Simulation summary

LiNH3Cl (Cmc2_1) by r2SCAN+rVV10 → exfoliation energy per unit area 15.6 meV Å⁻²
YSr2H7 (Imm2) by r2SCAN+rVV10 → calculated E_gap 0.7 eV
Ga2HgMg6 (P-62m) by r²SCAN → ΔE_f -0.2 eV/atom
half-Heusler ScNiSb (F-43m), +2.25% biaxial strain in the (001) plane, other dimensions held by GGA-PBEsol → calculated smallest valence-to-conduction band gap at the same k-point 1.187 eV
YSr2SbO6 (P2_1/c) by r²SCAN → ΔE_f -2.9 eV/atom
AlGaSiO (P3m1) by GGA-PBEsol → cell volume per atom 18 Å³/atom
SnIn2ZnN4 (Pm) by r²SCAN → ΔE_f -0.1 eV/atom
RhBaSi (Pnma) by optB86b-vdW → calculated density 5.80 g cm⁻³, total DOS at the Fermi energy 0.766 per eV per atom
GaNaGe2O6 pyroxene by r2SCAN+rVV10 → calculated density 4.94 g cm⁻³, E_hull (compound itself excluded from the hull) -13 meV atom⁻¹, E_coh 4.94 eV/atom
PtGaSi (F-43m) by GGA-PBEsol → calculated density 9.79 g cm⁻³, total DOS at the Fermi energy 0.34 per eV per atom
BeNaBO3 (P6_3/m) by r2SCAN, of the electrons alone, at long wavelengths → birefringence 0.097, refractive index 1.584
BiSb3Te6 (Pm), 2D form, 2-layer slab by PBE+D3(BJ) → cleavage energy E_cl 0.5 J/m^2